DFT results

With r2SCAN+rVV10 with HSE06 band edges, we obtain for a nickel atom occupying a magnesium lattice site (NiMg) in MgCaBaSbP (Cmc21) (in the growth limit that most favours this defect) an E_form (E_F at midgap) of 1.52 eV.

With r2SCAN with HSE06 band edges, we obtain for a silicon atom occupying a gallium lattice site (SiGa) in Ga4AsP3 (P-43m) (in the growth limit that most favours this defect) an E_form (E_F at midgap) of 0.29 eV.

Calculations on an interstitial hydrogen atom (H_i) in Bi2SrO6 (P-31m) (chemical potentials set by the host's decomposition products) with r2SCAN with HSE06 band edges (remark: further charges may be stable) yield an E_form (E_F at midgap) of -0.57 eV.

With r2SCAN with HSE06 band edges, we obtain for N on O's site in MgGa4O7 (C2/c) (site 8f at 0.2 0.44 0.06, in the growth that favours it most) (remark: further charges may be stable) an E_form (E_F at midgap) of 2.30 eV.

With r2SCAN+rVV10 with HSE06 band edges, we obtain for a nitrogen atom occupying a selenium lattice site (NSe) in rock-salt PbSe (Fm-3m) (in the growth limit that most favours this defect) an E_form (E_F at midgap) of 2.96 eV.

With r2SCAN+rVV10 with HSE06 band edges, we obtain for Se on S's site in Ag3SbSe2S2 (C2) (in the growth that favours it most) an E_form (E_F at midgap) of -0.01 eV.

With r2SCAN with HSE06 band edges, we obtain for a magnesium atom occupying a lanthanum lattice site (MgLa) in alpha-W2La2O9 (most favourable growth environment for this defect, position 2i, (x, y, z) = (0.34, 0.85, 0.74)) (remark: further charges may be stable) an E_form (E_F at midgap) of 1.92 eV.

Calculations on antisite zirconium on the scandium sublattice (ZrSc) in ZrIn3Sc3Se8 (R-3m) (in the growth limit that most favours this defect) with r2SCAN+rVV10 with HSE06 band edges yield an E_form (E_F at midgap) of 0.25 eV.

With r2SCAN with HSE06 band edges, we obtain for antisite nitrogen on the gallium sublattice (NGa) in Al2GaN3 (Cc) (in the growth limit that most favours this defect) an E_form (E_F at midgap) of 9.33 eV.

Calculations on a missing silver atom (VAg) in GaZn2AgSe4 (I-42m) (in the growth limit that most favours this defect) with r2SCAN with HSE06 band edges yield an E_form (E_F at midgap) of 0.18 eV.

With r2SCAN with HSE06 band edges, we obtain for a missing copper atom (VCu) in monoclinic Cu2GeS3 (Cc) (under growth conditions most conducive to the defect, on the 4a site at (0, 0.08, 0)) an E_form (E_F at midgap) of 0.27 eV.

Calculations on a sulfur atom occupying a selenium lattice site (SSe) in CoBiSe (P213) (in the growth limit that most favours this defect) with r2SCAN with HSE06 band edges yield an E_form (E_F at midgap) of 0.20 eV.

With r2SCAN with HSE06 band edges, we obtain for a carbon atom occupying a nitrogen lattice site (CN) in InN (F-43m) (chemical potentials set by the host's decomposition products) (remark: further charges may be stable) an E_form (E_F at midgap) of 3.01 eV.

With r2SCAN with HSE06 band edges, we obtain for antisite zinc on the mercury sublattice (ZnHg) in Zn2HgMgS4 (I-42m) (in the growth limit that most favours this defect) an E_form (E_F at midgap) of -0.03 eV.

With r2SCAN with HSE06 band edges, we obtain for Si on Mg's site in Mg2SiSe4 (Pnma) (site 4a at 0 0 0, in the growth that favours it most) an E_form (E_F at midgap) of 1.53 eV.

With r2SCAN+rVV10 with HSE06 band edges, we obtain for a sulfur interstitial (S_i) in GeSeS (P21/c) (in the growth limit that most favours this defect) an E_form (E_F at midgap) of 0.75 eV.

With r2SCAN with HSE06 band edges, we obtain for B on Si's site in Ba2AgSi3 (Fddd) (site 16f at 0.12 0.47 0.12, in the growth that favours it most) (remark: further charges may be stable) an E_form (E_F at midgap) of 1.55 eV.

With r2SCAN with HSE06 band edges, we obtain for In on Zr's site in ZrO2 (Pca21) (in the growth that favours it most) (remark: further charges may be stable) an E_form (E_F at midgap) of 0.16 eV.

With r2SCAN+rVV10 with HSE06 band edges, we obtain for a chromium atom occupying a zinc lattice site (CrZn) in ZnCdSe2 (P3m1) (in the growth limit that most favours this defect) an E_form (E_F at midgap) of 0.72 eV.

Calculations on an interstitial nickel atom (Ni_i) in zinc-blende GaSb (in the growth limit that most favours this defect) with r2SCAN+rVV10 with HSE06 band edges (remark: further charges may be stable) yield an E_form (E_F at midgap) of 1.88 eV.

With r2SCAN with HSE06 band edges, we obtain for an oxygen interstitial (O_i) in tausonite (TiSrO3) (in the growth limit that most favours this defect) (remark: further charges may be stable; The perfect crystal gains by a distortion that a defect or a carrier set off in another calculation, so it is probably unstable at 0 K, and these numbers are for the undistorted form) an E_form (E_F at midgap) of 2.72 eV.

Calculations on an iron atom occupying a gallium lattice site (FeGa) in AlGa3P4 (P-43m) (in the growth limit that most favours this defect) with r2SCAN with HSE06 band edges yield an E_form (E_F at midgap) of 1.47 eV.

With r2SCAN with HSE06 band edges, we obtain for a phosphorus atom occupying a silicon lattice site (PSi) in 21R-SiC (under growth conditions most conducive to the defect, on the 3a site at (0, 0, 0.62)) an E_form (E_F at midgap) of -0.01 eV.

Calculations on Be on B's site in NdB3O6 (C2/c) (site 4e at 0 0.78 0.25, in the growth that favours it most) with r2SCAN with HSE06 band edges (remark: further charges may be stable) yield an E_form (E_F at midgap) of -0.90 eV.

Calculations on a phosphorus atom occupying a silicon lattice site (PSi) in MgCu2SiS4 (I-42m) (in the growth limit that most favours this defect) with r2SCAN with HSE06 band edges yield an E_form (E_F at midgap) of 2.10 eV.

With r2SCAN with HSE06 band edges, we obtain for a nitrogen interstitial (N_i) in wurtzite GaN (in the growth limit that most favours this defect) an E_form (E_F at midgap) of 5.31 eV.

With r2SCAN with HSE06 band edges, we obtain for an erbium atom occupying a zinc lattice site (ErZn) in ZnMg2O3 (P-3m1) (in the growth limit that most favours this defect) an E_form (E_F at midgap) of 0.26 eV.

Calculations on a missing magnesium atom (VMg) in CdMg2Se3 (Cc) (under growth conditions most conducive to the defect, on the 4a site at (0, 0.08, 0)) with r2SCAN+rVV10 with HSE06 band edges yield an E_form (E_F at midgap) of 1.80 eV.

Calculations on Yb on Na's site in NaGaO2 (Pna21) (in the growth that favours it most) with r2SCAN with HSE06 band edges (remark: further charges may be stable) yield an E_form (E_F at midgap) of -0.68 eV.

With r2SCAN+rVV10 with HSE06 band edges, we obtain for antisite tellurium on the antimony sublattice (TeSb) in AlCdSbTe (R3m) (in the growth limit that most favours this defect) an E_form (E_F at midgap) of 0.43 eV.

With r2SCAN+rVV10 with HSE06 band edges, we obtain for an interstitial hydrogen atom (H_i) in ZrS3 (P21/m) (in the growth limit that most favours this defect) an E_form (E_F at midgap) of 1.31 eV.

Calculations on a sulfur atom occupying a nitrogen lattice site (SN) in c-Hf3N4 (chemical potentials set by the host's decomposition products) with r2SCAN with HSE06 band edges yield an E_form (E_F at midgap) of 3.65 eV.